r²SCAN+U gives cubic Cu₃O₁₂Rh₄Sr in Im3̄, cubic a η_Q(Rh) of 0.00, an electric field gradient V_zz at O of 8.79 ×10²¹ V/m², a η_Q(O) of 0.83, an O quadrupolar coupling constant C_Q (absolute value) of 5.44 MHz and a highest NQR transition frequency for O of 1.48 MHz.
DFT (r2SCAN) gives La2MnCuAs2O2 in P-4m2 (at 300 K) (remark: metallic, and in good metals electrons carry most of the heat; the lattice part leaves out scattering by electrons, so may be too high) a lattice thermal conductivity κ_L of an individual 100 nm crystallite along the a axis of 5.6 W/m·K, a b-axis κ_ph within one 100 nm crystallite of 5.6 W/m·K and a c-axis lattice thermal conductivity of a single 100 nm grain of 1.3 W/m·K.
MS-PBEl gives tetragonal CeCu₂Si₂ (100) in I4/mmm, tetragonal (8.1 Å film) a vacuum work function of 3.78 eV.
r²SCAN with spin–orbit coupling gives n-type carriers in huntite-type Al₃B₄O₁₂Tm a maximum S²σ/τ at 300 K of 13 ×10¹⁰ W/(m K² s), a maximum S²σ/τ at 600 K of 17 ×10¹⁰ W/(m K² s) and a maximum S²σ/τ at 900 K of 16 ×10¹⁰ W/(m K² s).
DFT (r2SCAN) predicts that rhombohedral MgO₁₂S₃Sn in R3c, rhombohedral has a ΔE(VB1–VB2) of 0.01 eV.
r²SCAN+rVV10 predicts that SrSi₆N₈(010) [Imm2] with a TiO₂(101) [P4₂/mnm] overlayer, lattice match 3 has an ideal work of separation (W_sep) of 2.19 J m-2, a shortest distance across the interface of 1.70 Å and an interfacial dipole shift of -0.591 eV.
DFT (r2SCAN) predicts that tetragonal CuNiPdSn in I4̄m2, tetragonal has an electron occupation of the 3d subshell per nickel atom of 9.0, an occupied Ni 3d band centre relative to E_F of -1.69 eV, an electron occupation of the 4d subshell per palladium atom of 9.4, an occupied Pd 4d band centre relative to E_F of -3.81 eV, an electron occupation of the 3d subshell per copper atom of 9.8 and an occupied Cu 3d band centre relative to E_F of -3.07 eV.
hybrid DFT (HSE06) predicts that Cs2Li3At5 in C2/m (+2.4% biaxial strain in the (100) plane) has a calculated band-gap energy of 3.73 eV.